DFT results

[r2SCAN+rVV10] film of P-Ti3AlC (100) on orthorhombic Ag2GeS3 (110) (remark: this method failed a lab check: work of separation): work of separation per unit area = 2.92 J/m^2
[r2SCAN+rVV10] bilayer ZrTeSe4 (remark: this method failed a lab check: work of separation): separation energy per unit area = 0.276 J/m^2
[r2SCAN+rVV10] Pm-3n V3Ge(110) on Pm-3m CoAl(110): work of separation per unit area = 4.72 J/m^2, minimum atom–atom distance between film and substrate = 2.26 angstrom, interfacial contact potential = -1.22 eV
[r2SCAN+rVV10] film of cubic ZnAl2O4 (110) on cubic SiGe (110): work of separation per unit area = 1.65 J/m^2, minimum atom–atom distance between film and substrate = 1.74 angstrom, interface dipole = -0.649 eV
[r2SCAN+rVV10] Pt (111)–baddeleyite-structured ZrO2 (001) interface (remark: this method failed a lab check: a work of adhesion's change between two substrates): interface separation energy = 1.41 J/m^2, work of adhesion Wad (at most 2γ_metal) = 1.41 J/m^2, contact angle (CA) = 109 degrees
[r2SCAN+rVV10] film of orthorhombic Nb2B3 (010) on zircon-type HfSiO4 (100) (remark: this method failed a lab check: work of separation): work of separation per unit area = 1.61 J/m^2
[r2SCAN+rVV10] film of hexagonal Na3As (0001) on trigonal CaCd2As2 (0001): work of separation per unit area = 0.83 J/m^2, minimum atom–atom distance between film and substrate = 2.79 angstrom, interface dipole = -2.02 eV
[r2SCAN+rVV10] film of orthorhombic YF3 (101) on InSe (0001) (P63/mmc): work of separation per unit area = 0.309 J/m^2, minimum atom–atom distance between film and substrate = 2.86 angstrom, interface dipole = 0.309 eV
[r2SCAN+rVV10] film of tetragonal Fe2B (001) on cubic RbI (100) (remark: this method failed a lab check: work of separation): work of separation per unit area = 0.31 J/m^2
[r2SCAN+rVV10] film of hexagonal PdTe (10-10) on face-centered cubic Pt (100): work of separation per unit area = 2.66 J/m^2, minimum atom–atom distance between film and substrate = 2.53 angstrom, interfacial contact potential = -0.886 eV
[r2SCAN+rVV10] film of cubic TaIr3 (100) on tetragonal TmOI (001) (remark: this method failed a lab check: work of separation): work of separation per unit area = 0.75 J/m^2
[r2SCAN+rVV10] Co (0001)–CdF2 (111) interface (remark: this method failed a lab check: a work of adhesion's change between two substrates): interface separation energy = 0.89 J/m^2, work of adhesion Wad (at most 2γ_metal) = 0.89 J/m^2, contact angle (CA) = 131 degrees
[r2SCAN+rVV10] film of hexagonal AlN (11-20) on bixbyite Lu2O3 (100): work of separation per unit area = 1.67 J/m^2, minimum atom–atom distance between film and substrate = 1.71 angstrom, interface dipole = 1.35 eV
[r2SCAN+rVV10] film of stannite-type Cu2CdGeTe4 (001) on cubic PbS (100): work of separation per unit area = 0.59 J/m^2, minimum atom–atom distance between film and substrate = 2.27 angstrom
[r2SCAN+rVV10] film of hexagonal Ti (0001) on layered LiNbO2 (0001) (remark: this method failed a lab check: work of separation): work of separation per unit area = 0.922 J/m^2
[r2SCAN+rVV10] I4/mcm Hf2Ge(112) on Pmc21 AlGaN2(010) [wurtzite (10-10)] (remark: this method failed a lab check: work of separation): work of separation per unit area = 3.25 J/m^2
[r2SCAN+rVV10] P63/mmc Cr2AlC(0001) on P-3m1 NiTe2(0001): work of separation per unit area = 2.63 J/m^2, minimum atom–atom distance between film and substrate = 2.52 angstrom, interfacial contact potential = 0.04 eV
[r2SCAN+rVV10] Co (0001)–polar orthorhombic hafnia-structured HfO2 (210) interface (remark: this method failed a lab check: a work of adhesion's change between two substrates): interface separation energy = 1.42 J/m^2, work of adhesion Wad (at most 2γ_metal) = 1.42 J/m^2, contact angle (CA) = 116 degrees
[r2SCAN+rVV10] film of C49 ZrSi2 (021) on tetragonal AlGaAs2 (112) [zincblende (110)] (remark: this method failed a lab check: work of separation): work of separation per unit area = 1.20 J/m^2
[r2SCAN+rVV10] film of rhombohedral CaSnF6 (01-12) on cubic GaP (110): work of separation per unit area = 0.53 J/m^2, minimum atom–atom distance between film and substrate = 2.07 angstrom, interface dipole = 0.10 eV
[r2SCAN+rVV10] Y(0001) on MgO(001) (rock salt structure) (remark: this method failed its lab check): interface separation energy = 0.89 J/m^2, work of adhesion Wad (at most 2γ_metal) = 0.89 J/m^2, contact angle (CA) = 105 degrees
[r2SCAN+rVV10] film of cubic LaSn3 (100) on rosiaite-type PbSb2O6 (10-12) (remark: this method failed a lab check: work of separation): work of separation per unit area = 2.12 J/m^2
[r2SCAN+rVV10] film of tetragonal V8N (100) on trigonal SrMg2N2 (10-11) (remark: this method failed a lab check: work of separation): work of separation per unit area = 2.41 J/m^2
[r2SCAN+rVV10] film of tetragonal BaNb7O9 (001) on hexagonal Be (0001): work of separation per unit area = 1.27 J/m^2, minimum atom–atom distance between film and substrate = 3.25 angstrom, interfacial contact potential = -4.47 eV
[r2SCAN+rVV10] film of cubic AgBr (110) on cubic BaSnO3 (110), fit 3: work of separation per unit area = 1.21 J/m^2, minimum atom–atom distance between film and substrate = 2.14 angstrom, interface dipole = 0.250 eV
[r2SCAN+rVV10] Pnma Ca2Sn(101) on Pna21 ZnSiN2(100): work of separation per unit area = 2.00 J/m^2, minimum atom–atom distance between film and substrate = 2.30 angstrom, interface dipole = -1.47 eV
[r2SCAN+rVV10] R-3m PtTe(0001) on Pnnm CuSe2(001): work of separation per unit area = 0.47 J/m^2, minimum atom–atom distance between film and substrate = 2.70 angstrom, interfacial contact potential = -0.43 eV
[r2SCAN+rVV10] film of zircon-type YVO4 (110) on spinel ZnRh2O4 (111): work of separation per unit area = 1.00 J/m^2, minimum atom–atom distance between film and substrate = 2.00 angstrom, interface dipole = 0.65 eV
[r2SCAN+rVV10] film of D019 Ti3Al (0001) on tetragonal InGaAs2 (100) [zincblende (110)] (remark: this method failed a lab check: work of separation): work of separation per unit area = 2.41 J/m^2
[r2SCAN+rVV10] film of trigonal ZrSe2 (0001) on tetragonal AlGaAs2 (112) [zincblende (110)]: work of separation per unit area = 0.244 J/m^2, minimum atom–atom distance between film and substrate = 3.48 angstrom, interface dipole = 0.154 eV
[r2SCAN+rVV10] R-3m Y2C(0001) on P63/mmc Ti2AlC(0001): work of separation per unit area = 2.97 J/m^2, minimum atom–atom distance between film and substrate = 3.16 angstrom, interfacial contact potential = -0.715 eV
[r2SCAN+rVV10] Ag (111)–Ti-terminated Ti2SnC (0001) interface: interface separation energy = 3.33 J/m^2, work of adhesion Wad (at most 2γ_metal) = 2.48 J/m^2, contact angle (CA) = 0 degrees, equilibrium interfacial distance d0 = 2.47 angstrom